First-principles data

| Compound | Symmetry | System | Functional | Result |
|---|---|---|---|---|
| orthorhombic Co2NbZr2 | #71 | (001) biaxial strain, ε = +2.4% | r2SCAN meta-GGA | lowest optical phonon frequency at Γ (imaginary shown as negative) 127.8 1/cm |
| rhombohedral Al4ZnSb4S | #160 | +2.25% shear, axes [0001] and [1-100] | r2SCAN meta-GGA | lowest optical phonon frequency at Γ (imaginary shown as negative) 38.23 1/cm |
| monoclinic SnLi2I4 | #12 | - | r2SCAN meta-GGA | lowest optical phonon frequency at Γ (imaginary shown as negative) 26.93 1/cm; average ε∞ 4.439; mean long-wavelength refractive index 2.107 |
| Pt7Ge | Fm-3m | - | GFN1-xTB (tight binding) | lowest optical phonon frequency at Γ (imaginary shown as negative) 34.58 1/cm |